Simulation summary

r2SCAN meta-GGA run on MgFe2CoC (space group P4/mmm) finished: V_zz(Mg) = -0.33 ×10²¹ V/m², (V_xx − V_yy)/V_zz at the Mg site = 0.39, magnitude of e²qQ/h at the Mg site = 1.58 MHz, frequency of the uppermost Mg NQR line = 0.461 MHz, V_zz(Fe) = -9.46 ×10²¹ V/m², (V_xx − V_yy)/V_zz at the Fe site = 0.10
r2SCAN meta-GGA run on Nb3WS6 (space group P6322) finished: V_zz(W) = 12.5 ×10²¹ V/m², (V_xx − V_yy)/V_zz at the W site = 0.20, V_zz(S) = 2.26 ×10²¹ V/m², (V_xx − V_yy)/V_zz at the S site = 0.53, magnitude of e²qQ/h at the S site = 3.79 MHz, frequency of the uppermost S NQR line = 1.98 MHz
r2SCAN meta-GGA run on K3Y2ScO6 (space group C2/m) finished: V_zz(Y) = 9.46 ×10²¹ V/m², (V_xx − V_yy)/V_zz at the Y site = 0.01, V_zz(Sc) = 2.32 ×10²¹ V/m², (V_xx − V_yy)/V_zz at the Sc site = 0.03, magnitude of e²qQ/h at the Sc site = 12.3 MHz, frequency of the uppermost Sc NQR line = 2.64 MHz
r2SCAN meta-GGA run on BiO6RhTe (space group P-31c) finished: V_zz(Bi) = -14.1 ×10²¹ V/m², (V_xx − V_yy)/V_zz at the Bi site = 0.00, magnitude of e²qQ/h at the Bi site = 144 MHz, frequency of the uppermost Bi NQR line = 24.0 MHz, V_zz(Rh) = -1.59 ×10²¹ V/m², (V_xx − V_yy)/V_zz at the Rh site = 0.00
r2SCAN meta-GGA run on MoPt3W (space group C2/m) finished: V_zz(W) = 9.73 ×10²¹ V/m², (V_xx − V_yy)/V_zz at the W site = 0.83, (V_xx − V_yy)/V_zz at the Mo site = 0.22
r2SCAN+rVV10 run on CsLaSiS4 (space group P21/m) finished: V_zz(Cs) = 6.37 ×10²¹ V/m², (V_xx − V_yy)/V_zz at the Cs site = 0.32, magnitude of e²qQ/h at the Cs site = 0.528 MHz, frequency of the uppermost Cs NQR line = 0.112 MHz, V_zz(La) = -8.98 ×10²¹ V/m², (V_xx − V_yy)/V_zz at the La site = 0.96
r2SCAN meta-GGA run on Y2ScCu4Ge2Si2 (space group Immm) finished: V_zz(Cu) = -2.17 ×10²¹ V/m², (V_xx − V_yy)/V_zz at the Cu site = 0.57, magnitude of e²qQ/h at the Cu site = 11.5 MHz, frequency of the uppermost Cu NQR line = 6.07 MHz, V_zz(Ge) = 9.49 ×10²¹ V/m², (V_xx − V_yy)/V_zz at the Ge site = 0.50
r2SCAN meta-GGA run on Au6HfNb (space group C2/m) finished: V_zz(Hf) = 9.95 ×10²¹ V/m², magnitude of e²qQ/h at the Hf site = 811 MHz, frequency of the uppermost Hf NQR line = 173 MHz, V_zz(Nb) = 6.30 ×10²¹ V/m², (V_xx − V_yy)/V_zz at the Nb site = 0.16
r2SCAN meta-GGA run on MgAl(HPO4)(PO4)·2H2O (space group P2_1) finished: V_zz(Mg) = -0.99 ×10²¹ V/m², (V_xx − V_yy)/V_zz at the Mg site = 0.83, magnitude of e²qQ/h at the Mg site = 4.78 MHz, frequency of the uppermost Mg NQR line = 1.30 MHz, V_zz(Al) = 0.83 ×10²¹ V/m², (V_xx − V_yy)/V_zz at the Al site = 0.86
r2SCAN+rVV10 run on Ba3SnTe4 (space group P4/mmm) finished: V_zz(Sn) = -2.73 ×10²¹ V/m², (V_xx − V_yy)/V_zz at the Sn site = 0.00
r2SCAN meta-GGA run on InO6RuSr2 (space group P2_1/c) finished: V_zz(Sr) = -4.33 ×10²¹ V/m², (V_xx − V_yy)/V_zz at the Sr site = 0.64, magnitude of e²qQ/h at the Sr site = 31.9 MHz, frequency of the uppermost Sr NQR line = 5.14 MHz, V_zz(In) = 0.72 ×10²¹ V/m², (V_xx − V_yy)/V_zz at the In site = 0.51
r2SCAN+U+rVV10 run on Br6CeMn (space group P-31m) finished: V_zz(Mn) = -0.64 ×10²¹ V/m², (V_xx − V_yy)/V_zz at the Mn site = 0.00, magnitude of e²qQ/h at the Mn site = 5.15 MHz, frequency of the uppermost Mn NQR line = 1.54 MHz, V_zz(Br) = -13.1 ×10²¹ V/m², (V_xx − V_yy)/V_zz at the Br site = 0.74
r2SCAN meta-GGA run on Cs2Ru(NO)Cl5·2H2O (space group P2_1/c) finished: V_zz(Ru) = 7.29 ×10²¹ V/m², (V_xx − V_yy)/V_zz at the Ru site = 0.04, magnitude of e²qQ/h at the Ru site = 81.0 MHz, frequency of the uppermost Ru NQR line = 24.3 MHz, V_zz(N) = -2.74 ×10²¹ V/m², (V_xx − V_yy)/V_zz at the N site = 0.20
r2SCAN meta-GGA run on La5SSn3 (space group P6_3/mcm) finished: V_zz(Sn) = 10.6 ×10²¹ V/m², (V_xx − V_yy)/V_zz at the Sn site = 0.16, V_zz(S) = -0.70 ×10²¹ V/m², (V_xx − V_yy)/V_zz at the S site = 0.00, magnitude of e²qQ/h at the S site = 1.18 MHz, frequency of the uppermost S NQR line = 0.591 MHz
r2SCAN+rVV10 run on antiperovskite NNd3Sn (space group Pm-3m) finished: V_zz(Sn) = 0.00 ×10²¹ V/m², V_zz(N) = 0.00 ×10²¹ V/m²
r2SCAN+rVV10 run on B2O6Pb2Sr (space group P-3) finished: V_zz(B) = 2.63 ×10²¹ V/m², (V_xx − V_yy)/V_zz at the B site = 0.00, magnitude of e²qQ/h at the B site = 2.58 MHz, frequency of the uppermost B NQR line = 1.29 MHz, V_zz(O) = 6.34 ×10²¹ V/m², (V_xx − V_yy)/V_zz at the O site = 0.95
r2SCAN+rVV10 run on BiLa3NSe (space group P2_1/m) finished: V_zz(Bi) = 24.9 ×10²¹ V/m², (V_xx − V_yy)/V_zz at the Bi site = 0.13, magnitude of e²qQ/h at the Bi site = 254 MHz, frequency of the uppermost Bi NQR line = 42.3 MHz, V_zz(N) = -1.17 ×10²¹ V/m², (V_xx − V_yy)/V_zz at the N site = 0.10
r2SCAN meta-GGA run on Cr2KO8Tl (space group P-3) finished: V_zz(Cr) = -0.38 ×10²¹ V/m², (V_xx − V_yy)/V_zz at the Cr site = 0.00, magnitude of e²qQ/h at the Cr site = 1.40 MHz, frequency of the uppermost Cr NQR line = 0.698 MHz
r2SCAN+U+rVV10 run on K2MgMnBr6 (space group P21/c) finished: V_zz(K) = -0.58 ×10²¹ V/m², (V_xx − V_yy)/V_zz at the K site = 0.65, magnitude of e²qQ/h at the K site = 0.851 MHz, frequency of the uppermost K NQR line = 0.454 MHz, V_zz(Mg) = 0.129 ×10²¹ V/m², (V_xx − V_yy)/V_zz at the Mg site = 0.47
r2SCAN meta-GGA run on InIr2U2 (space group P4/mbm) finished: V_zz(In) = 7.87 ×10²¹ V/m², (V_xx − V_yy)/V_zz at the In site = 0.00, magnitude of e²qQ/h at the In site = 147 MHz, frequency of the uppermost In NQR line = 24.5 MHz
r2SCAN meta-GGA run on ordered Ba0.5Sr1.5Zn (space group C2/m) finished: V_zz(Ba) = -4.53 ×10²¹ V/m², (V_xx − V_yy)/V_zz at the Ba site = 0.26, magnitude of e²qQ/h at the Ba site = 25.9 MHz, frequency of the uppermost Ba NQR line = 13.1 MHz
r2SCAN meta-GGA run on Cr5PbS8 (space group C2/m) finished: V_zz(Pb) = -76.1 ×10²¹ V/m², (V_xx − V_yy)/V_zz at the Pb site = 0.32
r2SCAN+rVV10 run on Br7Cs3Sn2 (space group I4/mmm) finished: V_zz(Sn) = -0.40 ×10²¹ V/m², (V_xx − V_yy)/V_zz at the Sn site = 0.00
r2SCAN meta-GGA run on Mg2Ni3Zn (space group R-3m) finished: V_zz(Mg) = -0.44 ×10²¹ V/m², (V_xx − V_yy)/V_zz at the Mg site = 0.00, magnitude of e²qQ/h at the Mg site = 2.12 MHz, frequency of the uppermost Mg NQR line = 0.635 MHz, V_zz(Ni) = -4.90 ×10²¹ V/m², (V_xx − V_yy)/V_zz at the Ni site = 0.26